Calculated properties

PBEsol+U run on Ca2IrO4 (space group Pbca) finished: electronic permittivity = 15.1, ionic permittivity = 8.80, refractive index = 3.89, birefringence = 1.987, reflectance below the gap = 0.349, electronic polarisability = 17.2 Å³ per formula unit
DFT-r2SCAN run on Mn3Fe9Si4(013) surface (space group Amm2, no. 38) finished: surface energy = 1.94 J/m²